First-principles data

* zincblende zinc(II) oxide, -1.2% uniaxial strain along [110]: rigid-ion Morse (force field) energy relative to the unstrained cell 0.558 meV/atom, uniaxial stress, positive in tension -1.294 GPa
* ordered Zr0.5Ti0.5Si (Pmn21), -1.5% biaxial strain in the (001) plane: PET-OMAD-S (machine-learned potential) energy relative to the unstrained cell 7.020 meV/atom, mean in-plane stress, positive in tension -4.849 GPa
* HfZrNb2O8 (P-4m2), +3% biaxial strain in the (001) plane: GGA-PBE energy relative to the unstrained cell 32.76 meV/atom, mean in-plane stress, positive in tension 15.50 GPa
* Ti2Cd (I4/mmm), -0.8% biaxial strain in the (001) plane: MACE-MPA-0 (machine-learned potential) energy relative to the unstrained cell 1.010 meV/atom, mean in-plane stress, positive in tension -1.131 GPa
* ordered Sn0.5Si0.5O2 (P2), -1.6% biaxial strain in the (100) plane: GGA-PBE energy relative to the unstrained cell 1.790 meV/atom, mean in-plane stress, positive in tension -0.951 GPa
* graphite (carbon) (P63/mmc), -1% biaxial strain in the (0001) plane: GFN1-xTB (tight binding) energy relative to the unstrained cell 8.266 meV/atom, mean in-plane stress, positive in tension -15.86 GPa
* MoSSe, free-standing 2D crystal, +3% biaxial strain in its plane: Stillinger-Weber (force field) energy relative to the unstrained cell 20.26 meV/atom, mean in-plane stress, positive in tension 3.362 N/m
* HfSiC2 (P3m1), +3% uniaxial strain along [1-100], other dimensions held: GGA-PBEsol energy relative to the unstrained cell 9.171 meV/atom, uniaxial stress, positive in tension 8.000 GPa
* ordered Mg0.5Zn0.5O (P3m1), +4.5% uniaxial strain along [0001], other dimensions held: r²SCAN energy relative to the unstrained cell 13.64 meV/atom, uniaxial stress, positive in tension 8.591 GPa
* ordered Ga0.5Al0.5N (P3m1), +4.5% biaxial strain in the (0001) plane, other dimensions held: GGA-PBEsol (remark: doubtful) energy relative to the unstrained cell 61.02 meV/atom
* In5Ga3Se5S3 (Pm), +3% biaxial strain in the (001) plane, other dimensions held: PBE+D3 energy relative to the unstrained cell 13.78 meV/atom, mean in-plane stress, positive in tension 2.513 GPa
* PbFCl-type lanthanum fluoride sulfide, +3% biaxial strain in the (001) plane: GGA-PBEsol energy relative to the unstrained cell 14.07 meV/atom, mean in-plane stress, positive in tension 4.007 GPa
* B3 aluminium phosphide, +1.6% uniaxial strain along [001]: PET-OMat-S (machine-learned potential) energy relative to the unstrained cell 1.543 meV/atom, uniaxial stress, positive in tension 1.467 GPa
* B2 cobalt monoaluminide (Pm-3m), +2.25% uniaxial strain along [110]: EAM (force field) energy relative to the unstrained cell 4.763 meV/atom, uniaxial stress, positive in tension 6.288 GPa
* YScAlN3 (P3m1), -3% biaxial strain in the (0001) plane: PW91 energy relative to the unstrained cell 31.14 meV/atom, mean in-plane stress, positive in tension -14.98 GPa
* PbGeTi2O6 (I4mm), -1% biaxial strain in the (001) plane: PET-OMat-S (machine-learned potential) energy relative to the unstrained cell 1.485 meV/atom, mean in-plane stress, positive in tension -1.712 GPa
* cubic rubidium sulphide, +1.6% biaxial strain in the (001) plane, other dimensions held: PBE+D3(BJ) energy relative to the unstrained cell 2.288 meV/atom, mean in-plane stress, positive in tension 0.629 GPa
* KAgTe (P4/nmm), +1.5% uniaxial strain along [100]: GGA-PBEsol energy relative to the unstrained cell 0.866 meV/atom, uniaxial stress, positive in tension 0.627 GPa
* MgZnSe2 (P3m1), -1.5% biaxial strain in the (0001) plane: SevenNet-l3i5 (machine-learned potential) energy relative to the unstrained cell 3.101 meV/atom, mean in-plane stress, positive in tension -1.319 GPa
* ZrAgZnC2 (I-4m2), -2.4% biaxial strain in the (001) plane: PET-OMAD-S (machine-learned potential) energy relative to the unstrained cell 12.56 meV/atom, mean in-plane stress, positive in tension -4.701 GPa
* Cu2Al3 (P-3m1), +2% biaxial strain in the (0001) plane, other dimensions held: PET-MAD-S 1.6 (machine-learned potential) energy relative to the unstrained cell 9.492 meV/atom, mean in-plane stress, positive in tension 4.969 GPa
* zincblende zinc telluride, -0.8% biaxial strain in the (001) plane: SevenNet-l3i5 (machine-learned potential) energy relative to the unstrained cell 0.598 meV/atom, mean in-plane stress, positive in tension -0.404 GPa
* ordered Sc0.5Ga0.5N (P3m1), -3% biaxial strain in the (0001) plane: PET-OMat-S (machine-learned potential) energy relative to the unstrained cell 19.19 meV/atom, mean in-plane stress, positive in tension -8.222 GPa
* Rb2GeSe3 (C2/m), +3% biaxial strain in the (001) plane, other dimensions held: GGA-PBEsol energy relative to the unstrained cell 5.332 meV/atom, mean in-plane stress, positive in tension 0.799 GPa
* tetragonal barium dioxide, -1.2% biaxial strain in the (001) plane: GGA-PBEsol energy relative to the unstrained cell 3.274 meV/atom, mean in-plane stress, positive in tension -2.497 GPa
* InAlP2 (P-4m2), +1.6% uniaxial strain along [110], other dimensions held: GGA-PBE energy relative to the unstrained cell 1.777 meV/atom, uniaxial stress, positive in tension 1.687 GPa
* 4H-Ag (P63/mmc), -1.5% biaxial strain in the (0001) plane: EAM (force field) energy relative to the unstrained cell 4.854 meV/atom, mean in-plane stress, positive in tension -3.166 GPa
* cubic BaTiO3 (Pm-3m), -0.5% uniaxial strain along [110]: PW91+U energy relative to the unstrained cell 0.336 meV/atom, uniaxial stress, positive in tension -1.362 GPa
* rock-salt LiCl (Fm-3m), +1.5% biaxial strain in the (110) plane: GGA-PBEsol energy relative to the unstrained cell 1.437 meV/atom, mean in-plane stress, positive in tension 1.087 GPa
* Ti (titanium) (P6/mmm), +0.75% shear strain between [11-20] and [0001]: GFN1-xTB (tight binding) energy relative to the unstrained cell 0.070 meV/atom, shear stress 0.151 GPa
* HfPtSi (F-43m), +1.5% biaxial strain in the (111) plane: vdW-DF-cx energy relative to the unstrained cell 8.137 meV/atom, mean in-plane stress, positive in tension 4.620 GPa
* zincblende beryllium selenide, +1.5% uniaxial strain along [111]: GFN1-xTB (tight binding) energy relative to the unstrained cell 2.318 meV/atom, uniaxial stress, positive in tension 2.891 GPa